Simulation summary

cubic Cs2RbIrCl6 in Fm-3m
functional: r2SCAN + SOC
SOC-induced valence-band spin splitting: 0.00 meV
linear spin-splitting coefficient for holes: 0.00 eV Å
conduction-electron spin splitting: 0.00 meV
conduction band spin splitting parameter αc: 0.00 eV Å

tetragonal Sc5Bi4 in I4/m
functional: r2SCAN+rVV10
average volume of scandium atoms by Bader partitioning: 14.4 Å^3
average volume of bismuth atoms by Bader partitioning: 48.3 Å^3

tetragonal MnFe3Al4 in P4/mmm
functional: Meep, on r2SCAN
WGP extinction ratio at 193 nm: 20.4 dB
transmittance of the wire-grid polariser at a wavelength of 193 nm: 33 %

tetragonal ScRh2B2 in I4/mmm
functional: r2SCAN
E_form: -0.74 eV per atom

rhombohedral Nb2MoSe4S2 in R3m
functional: r2SCAN+rVV10
calculated Eg: 0.00 eV

Si0.68Ca0.32OxNy glass (N/(N+O) = 0.6)
functional: r2SCAN+rVV10
remark: a learned potential made the glass
harmonic lattice specific heat CV at 100 K: 0.235 J/(g K)
harmonic lattice specific heat CV at 150 K: 0.384 J/(g K)
harmonic lattice specific heat CV at 200 K: 0.511 J/(g K)
harmonic lattice specific heat CV at 250 K: 0.616 J/(g K)
harmonic lattice specific heat CV at 300 K: 0.702 J/(g K)
harmonic lattice specific heat CV at 400 K: 0.828 J/(g K)

triclinic C15H11IO4 in P-1
functional: r2SCAN+rVV10 shifted to the HSE06 gap
principal refractive index at 589 nm (30° from a): 1.76
n (λ = 589 nm, E at 35° to b): 1.95
589 nm refractive index for polarization 48° off the c-axis: 2.04

monoclinic In2NbCl4F2 in C2/m
functional: r2SCAN+rVV10
zz component of the In electric-field-gradient tensor in its principal axis system: -2.17 ×10²¹ V/m²
asymmetry parameter of the electric field gradient at In: 0.09
magnitude of CQ(In): 40.5 MHz
position of the highest-frequency peak in the indium NQR spectrum: 6.74 MHz
zz component of the Nb electric-field-gradient tensor in its principal axis system: -4.14 ×10²¹ V/m²
asymmetry parameter of the electric field gradient at Nb: 0.09

monoclinic Y6SbP3S2 in C2/m
functional: r2SCAN
stiffness coefficient c11: 187 GPa
stiffness coefficient c12: 30.8 GPa
stiffness coefficient c13: 35.9 GPa
stiffness coefficient c22: 160 GPa
stiffness coefficient c23: 67.6 GPa
stiffness coefficient c33: 153 GPa

LaLuSc2O6 in Pmn21, temperature: 300
functional: Boltzmann equation in PET-MAD, on a structure that the potential relaxed and DFT didn't
κph(300 K) along a from Boltzmann transport with a machine-learned force field: 3.72 W/m-K
BTE-calculated LTC along the b axis at 300 K using a machine-learning force field (MLFF): 3.15 W/m-K
c-axis lattice thermal conductivity at 300 K from the Boltzmann transport equation with a machine-learned potential: 4.83 W/m-K

Na2PdC2 in P-3m1
functional: r2SCAN
E_form: -0.03 eV per atom

C12H18Co3N4O18 in P-1
functional: r2SCAN+U+rVV10
first-neighbor distance r(H–O): 0.97 angstrom
first-neighbor distance r(H–C): 1.08 angstrom
first-neighbor distance r(C–O): 1.24 angstrom
first-neighbor distance r(N–C): 1.33 angstrom
first-neighbor distance r(Co–O): 2.06 angstrom

cubic TiVF6 in Fm-3m
functional: r2SCAN+U
band gap pressure coefficient: -21.2 meV/GPa
calculated derivative of the band gap with respect to ln V: 1.96 eV
calculated derivative of the smallest direct gap with respect to ln V: 1.75 eV
log-log slope of magnetic moment versus volume: 0.00
bulk modulus of elasticity: 92.3 GPa

tetragonal Zr4Ru5Ga in P4/mmm, Va_Ga× center, 40-atom simulation cell, with respect to the elemental phases
functional: PBEsol
formation energy: 3.34 eV

Sr7Zr(BO3)6 in R-3, N on O's site, site 18f at 0.04 0.16 0.38
functional: r2SCAN with HSE06 band edges
number of unpaired spins in charge state +1: 0.00
number of unpaired spins in charge state 0: 1
number of unpaired spins in charge state -1: 0.00

Co3B2O6 kotoite, Al_Co center (site 1 of 2), 1/12 substitution
functional: SOGGA11
remark: not the ground state
calculated gap between the highest occupied and lowest unoccupied levels: 0.000 eV

trigonal calcium astatide in P-3m1
functional: r2SCAN shifted to the HSE06 gap + SOC
direct absorption onset at α = 1 μm⁻¹: 3.03 eV
calculated absorption onset energy minus bandgap: 0.11 eV
direct absorption onset at α = 10 μm⁻¹: 3.70 eV
α_direct at λ = 589 nm: 0.00 per μm
limiting efficiency of a 0.5-micrometre-thick solar cell based on the direct absorption spectrum: 4.3 %

Sn3GeTe4 in R3m
functional: r2SCAN+rVV10
stiffness coefficient c11: 77.0 GPa
stiffness coefficient c12: 17.2 GPa
stiffness coefficient c13: 26.8 GPa
stiffness coefficient c33: 42.9 GPa
stiffness coefficient c44: 35.3 GPa
stiffness coefficient c14: 19.3 GPa

Ca2Ir3AuGe4 in P-4m2
functional: r2SCAN
electronic density of states at the Fermi level N(EF): 0.54 per eV per atom

non-crystalline Co88Zr12
functional: r2SCAN
remark: a learned potential made the glass; this method failed its lab check
lattice thermal conductivity at 300 K: 0.86 W/m-K

Li2InYSe4 in P2/m
functional: WC
calculated smallest valence-to-conduction band gap at the same k-point: 0.768 eV

monoclinic Sr3Hg2P4 in C2/m
functional: PBEsol
density ρ: 6.061 g/cc
mean distance to the closest neighbouring atom: 2.682 angstrom
cell length a: 15.91 angstrom
b-axis length: 4.342 angstrom
c-axis lattice parameter: 6.745 angstrom
β angle of the conventional unit cell: 112.1 deg

film of Nb2Se3 on 4H-SiC (0001)
functional: r2SCAN with HSE06 band edges
remark: this method failed its lab check
Schottky barrier Φn: 0.59 eV
Schottky barrier Φp: 2.54 eV

Cu2Au6Ga in P42/mnm
functional: r2SCAN
ρ × λ (worst axis): 13.1 ×10⁻¹⁶ Ω m²